Q: What does PBEsol, with the gap widened to HSE06's give for beta-gallium(II) selenide (carriers: electrons)?
A: The high-frequency dielectric constant with the band gap corrected to the HSE06 value is 6.6 and the static dielectric constant ε0 with a scissor correction to the HSE06 gap is 8.8.